Simulation summary

1. trigonal Ga2Co2Se2S3 in P-3m1, #164: r2SCAN unit-cell volume (9 atoms) 184.2 Å³
2. orthorhombic lithium gold neptunium telluride (LiAuNpTe3) in Cmcm, #63: r2SCAN+rVV10 cell volume V 692.6 Å³, number of formula units Z 4
3. Ru3Zn in P-6m2: r2SCAN unit-cell volume (Z = 1) 54.32 Å³, volume per atom 13.58 Å³
4. orthorhombic Li-Cu-Ag-Zn compound LiCu3AgZn4 in Imm2, #44: r2SCAN unit-cell volume (18 atoms) 238.4 Å³
5. orthorhombic La-Ti-Pd compound LaTi2Pd2 in Fmmm, #69: r2SCAN volume of the unit cell (20 atoms) 416.4 Å³
6. hexagonal Laves phase Os2Pu: LDA conventional cell volume (Z = 4) 203.1 Å³
7. tetragonal Fe-Pd-Al compound Fe4PdAl5 in P4/mmm, #123: PBEsol volume of the unit cell (10 atoms) 119.8 Å³
8. tetragonal CuSrSF in P4/nmm, #129: HSE06 cell volume (Z = 2) 136.1 Å³
9. Zr2PtNi in Amm2: PET-OMat-S (machine-learned potential) unit cell volume (Z = 2) 145.1 Å³
10. Ti2SiGe3 in P3m1: PBEsol unit cell volume 138.8 Å³, number of formula units Z 1
11. tetragonal beryllium cadmium telluride (BeCd3Te4) in I-42m, #121: HSE06 volume of the conventional unit cell 503.9 Å³, number of formula units Z 2, volume per atom 31.50 Å³
12. Pb2Zr3O8 in C2/m: LC-ωPBE unit cell volume 427.1 Å³, number of formula units Z 2
13. monoclinic SnCdCu2Se3S in Cm, #8: PET-OMat-S (machine-learned potential) volume of the conventional unit cell 390.0 Å³, number of formula units Z 2
14. In6N2P3As in P3m1: vdW-DF2 unit-cell volume (12 atoms) 301.4 Å³, volume per atom 25.11 Å³
15. Zn4SSe3 in P-4m2: PBEsol cell volume (8 atoms) 172.7 Å³
16. monoclinic rubidium niobium technetium telluride (Rb2Nb3Tc3Te6) in Pm, #6: r2SCAN unit cell volume 405.9 Å³, number of formula units Z 1, volume per atom 28.99 Å³
17. cubic ordered Hf0.75Zr0.25N in Pm-3m, #221: PET-OMat-S (machine-learned potential) cell volume (8 atoms) 94.14 Å³
18. rhombohedral Ga3AlP2As2 in R3m, #160: r2SCAN volume of the conventional unit cell (hexagonal axes) 515.9 Å³, number of atoms in the cell 24
19. rhombohedral B2NAs in R3m, #160: GFN1-xTB (tight binding) unit cell volume (hexagonal axes) 116.7 Å³, number of formula units Z 3
20. monoclinic Mn-Fe-Pd-Ni compound Mn2Fe2PdNi3 in C2/m, #12: PET-OMat-S (machine-learned potential) unit cell volume 198.4 Å³, number of formula units Z 2, volume per atom 12.40 Å³
21. cubic strontium titanium tin oxide (Sr2TiSnO6) in Fm-3m, #225: PBEsol volume of the unit cell 504.5 Å³, number of atoms in the cell 40, volume per atom 12.61 Å³
22. ZrNi2Ga5 in I4/mmm: r2SCAN conventional cell volume (Z = 2) 232.0 Å³
23. tetragonal lanthanum scandium aluminum oxide (La2ScAlO6) in P4/mmm, #123: PBE unit-cell volume 123.4 Å³, number of atoms in the cell 10
24. orthorhombic Ba-Zn-In-Sn compound BaZnIn2Sn in Imm2, #44: r2SCAN cell volume 277.6 Å³, number of atoms in the cell 10